Simulation summary

Formula & Symmetry & Method & Result \\
\hline
ZnCrO₃ & C2/c & r²SCAN+U & elastic stiffness constant C46 4.4 GPa \\
CoRuGaAl & F4̄3m & DFT-r2SCAN & elastic stiffness constant C11 312 GPa; elastic stiffness constant C12 123 GPa; elastic stiffness constant C44 126 GPa \\
ZnS₂O₆Cl₂ & P3̄ & r²SCAN+rVV10 & elastic stiffness constant C11 41.6 GPa; elastic stiffness constant C12 2.8 GPa; elastic stiffness constant C13 4.6 GPa; elastic stiffness constant C33 18.7 GPa; elastic stiffness constant C44 5.8 GPa; elastic stiffness constant C14 -1.6 GPa \\
Ta2Mo2O11 & R-3m & r²SCAN+rVV10 & elastic stiffness constant C11 164 GPa; elastic stiffness constant C12 79.3 GPa; elastic stiffness constant C13 31.1 GPa; elastic stiffness constant C33 37.7 GPa; elastic stiffness constant C44 22.1 GPa; elastic stiffness constant C14 -3.5 GPa \\
Ti₃Co₅ & Cmmm & DFT-r2SCAN & elastic stiffness constant C44 70.6 GPa; elastic stiffness constant C55 92.1 GPa; elastic stiffness constant C66 94.3 GPa \\
Pr₃Sn & Pm3̄m & DFT-r2SCAN & elastic stiffness constant C11 71.0 GPa; elastic stiffness constant C12 35.6 GPa; elastic stiffness constant C44 30.9 GPa \\
BiF₄ & I4₁/amd & DFT-r2SCAN & elastic stiffness constant C11 169 GPa; elastic stiffness constant C12 49.0 GPa; elastic stiffness constant C13 39.1 GPa; elastic stiffness constant C33 38.7 GPa; elastic stiffness constant C44 16.7 GPa; elastic stiffness constant C66 16.3 GPa \\
TaNb₂Ge₂ & P4/mbm & DFT-r2SCAN & elastic stiffness constant C11 293 GPa; elastic stiffness constant C12 171 GPa; elastic stiffness constant C13 132 GPa; elastic stiffness constant C33 283 GPa; elastic stiffness constant C44 121 GPa; elastic stiffness constant C66 105 GPa \\